r2SCAN+U run on CoAgCaF6 (space group C2, #5) (remark: the magnetic order is undecided) finished: largest atomic magnetic moment = 3.15 μ_B, saturation magnetic polarisation Js = 0.12 T
DFT (r2SCAN) run on Au4Ag4Te (space group I4/mmm, #139) finished: principal EFG component Vzz at the Ag site = 1.68 ×10²¹ V/m², electric field gradient asymmetry η at the silver nucleus = 0.25, principal EFG component Vzz at the Te site = -33.3 ×10²¹ V/m², electric field gradient asymmetry η at the tellurium nucleus = 0.00
hybrid DFT (HSE06) run on CoNaIO6 (space group P312, #149) finished: calculated band gap = 2.95 eV
SCAN+rVV10 run on In3ZrHf2Mg6 (space group C2/m, #12), 8 GPa finished: DOS within ~0.4 eV of EF = 0.401 states/eV per atom
DFT (r2SCAN) run on BiRa2RbO5 (space group Immm, #71) finished: number of electrons in occupied 2p states per O atom = 5.2, O 2p-band center vs. VBM (occupied states) = -1.22 eV
DFT (r2SCAN) run on SnVO2 (11-20) (space group R-3m, #166), thickness t = 7.6 Å (remark: doubtful) finished: near-EF spin polarization = 71.37 %
AM05 run on zinc-blende BeSe, under biaxial strain of -1.2% in the (111) plane finished: calculated band gap = 2.44 eV [observed: unstrained BeSe (adamantine, F-43m): band gap = 4.3 eV (300 K)]
hybrid DFT (HSE06) run on tetragonal AgCsCl2 (100), thickness t = 12.4 Å finished: conduction band minimum below the vacuum level = 2.41 eV